Calculated properties

triclinic Li₂PbPaBr₈ in P1̄
functional: r²SCAN+rVV10
energy above hull (E_hull): 44 meV atom⁻¹
cohesive energy: 3.60 eV per atom
theoretical density: 4.73 g cm⁻³
formation enthalpy with spin-orbit coupling: -1.483 eV per atom

tetragonal K₂ReI₂Cl₄ in I4/mmm
functional: r²SCAN+rVV10
energy above hull (E_hull): 30 meV atom⁻¹
cohesive energy: 3.32 eV per atom
theoretical density: 3.99 g cm⁻³
formation enthalpy with spin-orbit coupling: -1.312 eV per atom

monoclinic C₁₀H₇BrN₂ in P2₁/c
functional: r²SCAN+rVV10
energy above hull (E_hull): 294 meV atom⁻¹
cohesive energy: 5.18 eV per atom
theoretical density: 1.84 g cm⁻³

rhombohedral Rb₃Y₃TiS₈ in R3̄m
functional: r²SCAN+rVV10
energy above hull (E_hull): 34 meV atom⁻¹
cohesive energy: 5.02 eV per atom
theoretical density: 3.35 g cm⁻³

stibiotantalite (TaSbO₄)
functional: DFT (r2SCAN)
energy above hull (E_hull): 0.0 meV atom⁻¹
cohesive energy: 6.07 eV per atom
theoretical density: 7.49 g cm⁻³
formation enthalpy with spin-orbit coupling: -2.414 eV per atom
experiment: density 7.5 g/cm³ (stibiotantalite)

tetragonal K₂CaNpF₈ in I4̄m2
functional: DFT (r2SCAN)
energy above hull (E_hull): 29 meV atom⁻¹
cohesive energy: 5.04 eV per atom
theoretical density: 4.52 g cm⁻³
formation enthalpy with spin-orbit coupling: -3.776 eV per atom

orthorhombic RbNpSbO₆ in Imma
functional: DFT (r2SCAN)
energy above hull (E_hull): 0.0 meV atom⁻¹
cohesive energy: 5.08 eV per atom
theoretical density: 5.90 g cm⁻³
formation enthalpy with spin-orbit coupling: -2.369 eV per atom

triclinic C₁₁H₁₂OS₂ in P1̄
functional: r²SCAN+rVV10
energy above hull (E_hull): 158 meV atom⁻¹
cohesive energy: 4.77 eV per atom
theoretical density: 1.50 g cm⁻³

trigonal Rb₃NaCo₂Br₈ in P3̄m1
functional: r²SCAN+U+rVV10
energy above hull (E_hull): 38 meV atom⁻¹
theoretical density: 3.65 g cm⁻³

monoclinic Na₃LaU₂N₆ in C2/m
functional: DFT (r2SCAN)
energy above hull (E_hull): 0.0 meV atom⁻¹
cohesive energy: 5.07 eV per atom
theoretical density: 6.80 g cm⁻³
formation enthalpy with spin-orbit coupling: -1.203 eV per atom

α-CuGaO₂
functional: DFT (r2SCAN)
energy above hull (E_hull): 0.0 meV atom⁻¹
cohesive energy: 4.61 eV per atom
theoretical density: 6.30 g cm⁻³
experiment: density 6.034 g/cm³ (X-ray)

monoclinic HfTeS₄ in C2/m
functional: r²SCAN+rVV10
energy above hull (E_hull): 72 meV atom⁻¹
cohesive energy: 4.44 eV per atom
theoretical density: 5.08 g cm⁻³
formation enthalpy with spin-orbit coupling: -0.848 eV per atom